First-principles data

Compound & Symmetry & System & Theory & Result \\
\hline
Ti$_2$Ta$_2$Ru & I4/mmm, no. 139 & - & DFT (r2SCAN) & lowest zone-centre optic mode frequency (negative when imaginary) 90.49 cm-1 \\
LiBSe2 & I-42d & at 4.5 GPa & r2SCAN+D3(BJ) & lowest zone-centre optic mode frequency (negative when imaginary) 95.16 cm-1; mean high-frequency relative permittivity 5.955; polarization-averaged long-wavelength refractive index 2.440; birefringence n$_∥$ − n$_⊥$ relative to the optic axis -0.011 \\
ordered In$_{0.25}$Ga$_{0.75}$P$_{0.75}$Sb$_{0.25}$ & Pm, no. 6 & shear strain of +2.25% between the [010] and [100] directions & BEEF-vdW & lowest zone-centre optic mode frequency (negative when imaginary) 46.22 cm-1 \\
FeCoS2 & P-4m2 & - & r2SCAN+rVV10 & lowest zone-centre optic mode frequency (negative when imaginary) 239.4 cm-1 \\
SrIrGe2 & R-3m & +2.25% biaxial strain in the (0001) plane & DFT-PBEsol & lowest zone-centre optic mode frequency (negative when imaginary) 77.69 cm-1 \\
MgAgI$_3$ & R$\bar{3}$, no. 148 & - & PET-MAD-S 1.6 (machine-learned potential) & lowest zone-centre optic mode frequency (negative when imaginary) 25.05 cm-1 \\
BaSn$_2$O$_3$ & C2/c, no. 15 & shear strain of +2.25% between the [001] and [010] directions & DFT-PBEsol & lowest zone-centre optic mode frequency (negative when imaginary) 42.73 cm-1; mean high-frequency relative permittivity 6.203; polarization-averaged long-wavelength refractive index 2.491 \\
B$_2$Al$_4$P$_5$As & P3m1, no. 156 & (0001)-plane biaxial strain: -0.75% & DFT (r2SCAN) & lowest zone-centre optic mode frequency (negative when imaginary) 61.79 cm-1 \\
Ga7P3As3Sb & R3m & -1.2% uniaxial strain along [0001] & DFT (r2SCAN) & lowest zone-centre optic mode frequency (negative when imaginary) 35.92 cm-1 \\
ordered K$_{0.5}$Li$_{0.5}$TlO & Cm, no. 8 & - & hybrid DFT (HSE06) & lowest zone-centre optic mode frequency (negative when imaginary) 51.34 cm-1 \\
ordered Cd$_{0.25}$Zn$_{0.75}$Se$_{0.25}$Te$_{0.75}$ & Pmm2, no. 25 & lattice parameters set to MgZn$_3$SeTe$_3$ values & DFT-PBEsol & lowest zone-centre optic mode frequency (negative when imaginary) 42.81 cm-1 \\
Ca2MgO3 & P-3m1 & - & hybrid DFT (HSE06) & lowest zone-centre optic mode frequency (negative when imaginary) 163.5 cm-1 \\
Zn4SSe2Te & P-4m2 & - & DFT-PBEsol & lowest zone-centre optic mode frequency (negative when imaginary) 54.55 cm-1 \\
Mg$_4$ZnSn & P4/mmm, no. 123 & - & rVV10 & lowest zone-centre optic mode frequency (negative when imaginary) 74.80 cm-1 \\
In$_5$AlAs$_6$ & P3m1, no. 156 & -2.25% uniaxial strain parallel to [1$\bar{1}$00] & N12 & lowest zone-centre optic mode frequency (negative when imaginary) 28.58 cm-1 \\
PbTe$_2$ & I4/mcm, no. 140 & shear strain of +2.25% between the [110] and [001] directions & GFN1-xTB (tight binding) & lowest zone-centre optic mode frequency (negative when imaginary) -54.50 cm-1 \\